Calculated properties

## NbNi7As2 (I4/mmm)
DFT-r2SCAN results
energy above hull: 54 meV/atom
cohesive energy: 4.68 eV/atom
states at Fermi level: 0.46 per eV per atom
unenhanced Sommerfeld coefficient: 10.9 mJ/(mol K²)
density: 8.46 g/cm³

## orthorhombic Mn₄Fe₂P₃ (Amm2)
DFT-r2SCAN results
energy above hull: 89 meV/atom
cohesive energy: 4.05 eV/atom
states at Fermi level: 0.43 per eV per atom
unenhanced Sommerfeld coefficient: 9.09 mJ/(mol K²)
density: 6.39 g/cm³

## monoclinic CuFeSe₄ (P2/m)
DFT-r2SCAN results
energy above hull: 53 meV/atom
cohesive energy: 3.32 eV/atom
states at Fermi level: 0.34 per eV per atom
unenhanced Sommerfeld coefficient: 4.86 mJ/(mol K²)
density: 6.17 g/cm³

## hexagonal TiCr₆P₄ (P-6m2)
DFT-r2SCAN results
energy above hull: 51 meV/atom
cohesive energy: 4.09 eV/atom
states at Fermi level: 0.40 per eV per atom
unenhanced Sommerfeld coefficient: 10.4 mJ/(mol K²)
density: 5.77 g/cm³

## rhombohedral Cr₂GaC (R3m)
DFT-r2SCAN results
energy above hull: 31 meV/atom
cohesive energy: 4.43 eV/atom
states at Fermi level: 0.45 per eV per atom
unenhanced Sommerfeld coefficient: 4.20 mJ/(mol K²)
density: 6.76 g/cm³
lab value: Cr2GaC (Cr2AlC type, P63/mmc): Sommerfeld coefficient = 20.248 mJ/(mol K²) (specific heat); Cr2GaC (P63/mmc): density = 6.81 g/cm³ (theoretical density from lattice parameters)

## Li2Sc2PdPtAl2 (P-4m2)
DFT-r2SCAN results
energy above hull: 0.0 meV/atom
cohesive energy: 4.33 eV/atom
states at Fermi level: 0.73 per eV per atom
unenhanced Sommerfeld coefficient: 13.76 mJ/(mol K²)
density: 6.01 g/cm³
formation energy with spin-orbit coupling: -0.805 eV/atom

## hexagonal Zr₃Ir₂In₃ (P-62m)
DFT-r2SCAN results
energy above hull: 0.0 meV/atom
cohesive energy: 5.55 eV/atom
states at Fermi level: 0.31 per eV per atom
unenhanced Sommerfeld coefficient: 5.84 mJ/(mol K²)
density: 10.32 g/cm³
formation energy with spin-orbit coupling: -0.730 eV/atom

## tetragonal Y₃Zn₂ (P4/mmm)
DFT-r2SCAN results
energy above hull: 24 meV/atom
cohesive energy: 3.35 eV/atom
states at Fermi level: 1.01 per eV per atom
unenhanced Sommerfeld coefficient: 11.95 mJ/(mol K²)
density: 5.30 g/cm³

## SnTaTe2 (P63/mmc)
r2SCAN+rVV10 results
energy above hull: 110 meV/atom
cohesive energy: 4.43 eV/atom
states at Fermi level: 0.47 per eV per atom
unenhanced Sommerfeld coefficient: 4.40 mJ/(mol K²)
density: 8.24 g/cm³
formation energy with spin-orbit coupling: -0.217 eV/atom

## orthorhombic V₅Rh₆Ga (Immm)
DFT-r2SCAN results
energy above hull: 0.0 meV/atom
cohesive energy: 5.41 eV/atom
states at Fermi level: 0.42 per eV per atom
unenhanced Sommerfeld coefficient: 11.9 mJ/(mol K²)
density: 9.62 g/cm³

## orthorhombic Sr₃OsN₃ (Cmcm)
DFT-r2SCAN results
energy above hull: 10 meV/atom
cohesive energy: 4.71 eV/atom
states at Fermi level: 0.17 per eV per atom
unenhanced Sommerfeld coefficient: 2.80 mJ/(mol K²)
density: 6.40 g/cm³
formation energy with spin-orbit coupling: -0.723 eV/atom

## Zr3CoNiAuAl3 (P-6)
DFT-r2SCAN results
energy above hull: 0.0 meV/atom
cohesive energy: 5.18 eV/atom
states at Fermi level: 0.33 per eV per atom
unenhanced Sommerfeld coefficient: 6.93 mJ/(mol K²)
density: 7.41 g/cm³
formation energy with spin-orbit coupling: -0.677 eV/atom

## Ca2Pd4AlGe3 (P-4m2)
DFT-r2SCAN results
energy above hull: 60 meV/atom
cohesive energy: 4.33 eV/atom
states at Fermi level: 0.48 per eV per atom
unenhanced Sommerfeld coefficient: 11.2 mJ/(mol K²)
density: 6.69 g/cm³

## AgP2 (C2/m)
DFT-r2SCAN results
energy above hull: 84 meV/atom
cohesive energy: 3.18 eV/atom
states at Fermi level: 0.05 per eV per atom
unenhanced Sommerfeld coefficient: 0.36 mJ/(mol K²)
density: 5.15 g/cm³
lab value: AgP2 (P21/c): density = 5.01 g/cm³

## orthorhombic CoSnS (Pmn2₁)
DFT-r2SCAN results
energy above hull: 48 meV/atom
cohesive energy: 3.96 eV/atom
states at Fermi level: 0.41 per eV per atom
unenhanced Sommerfeld coefficient: 2.88 mJ/(mol K²)
density: 6.97 g/cm³
formation energy with spin-orbit coupling: -0.308 eV/atom

## hexagonal Ca₂LaGa₆ (P6/mmm)
DFT-r2SCAN results
energy above hull: 16 meV/atom
cohesive energy: 3.45 eV/atom
states at Fermi level: 0.35 per eV per atom
unenhanced Sommerfeld coefficient: 7.47 mJ/(mol K²)
density: 5.05 g/cm³